## monoclinic Zr6C3N2 (C2/m, monoclinic), (001) facet, outermost layer a half-occupied layer of N, subsurface 3 Zr
r2SCAN meta-GGA results
surface relaxation Δz of the outer N atoms (relative to the slab center, outward positive): -0.30 angstrom